{"formula": "rhombohedral LaOF", "xc": "G0W0@r2SCAN", "theoretical smallest vertical QP gap minus fundamental QP gap (G₀W₀ without e–h interaction) [eV]": 0.00}